Simulation summary

formula; space group; method; remark; result
cubic Ga1 Pt1; P2_13; MACE-MPA-0 (machine-learned potential); -; "cell volume V (8 atoms) 121.7 Å³; volume per atom 15.21 Å³"
rhombohedral Al2 Bi1 O6 Ru1; R3; PET-OMat-S (machine-learned potential); -; "volume of the unit cell (hexagonal axes, Z = 3) 323.1 Å³; volume per atom 10.77 Å³"
orthorhombic Ag1 Cu1 O4; Amm2; MACE-MPA-0 (machine-learned potential); doubtful: it relaxed to a cell whose proportions differ from the given one's by over 8%; unit cell volume (12 atoms) 146.5 Å³
rock-salt NaCl; Fm-3m; PET-MAD-S 1.6+D3(BJ) (machine-learned potential); -; volume of the conventional unit cell (Z = 4) 171.1 Å³
rhombohedral C1 Ti2 Zr1; R-3m; DFT-r2SCAN; -; volume of the conventional unit cell (hexagonal axes, 48 atoms) 750.2 Å³
monoclinic Ba2 Ge1 O4; P2_1/c; DFT-r2SCAN; -; unit cell volume (28 atoms) 477.1 Å³
tetragonal In1 La1 Mg1 O6 Si1; I-4; DFT-r2SCAN; -; "unit cell volume 210.9 Å³; number of atoms in the cell 20"
cubic In1 Ta1 V2; Pm-3m; DFT-r2SCAN; -; "unit-cell volume (Z = 4) 274.7 Å³; volume per atom 17.17 Å³"
monoclinic As1 Be2 In1 Te2; Cc; r²SCAN+rVV10; -; "cell volume 579.6 Å³; number of atoms in the cell 24; volume per atom 24.15 Å³"
monoclinic La2 Lu1 O6 Rh1; P2_1/c; DFT-r2SCAN; -; "unit cell volume 269.4 Å³; number of formula units Z 2"
tetragonal Cd2 Hg4 S1 Sn2 Te7; I4/mmm; DFT-PBE; -; "unit cell volume 940.4 Å³; number of atoms in the cell 32"
tetragonal Cu3 Mo2 Ni1 Ti6; I4mm; EAM (force field); -; "cell volume (24 atoms) 367.8 Å³; volume per atom 15.32 Å³"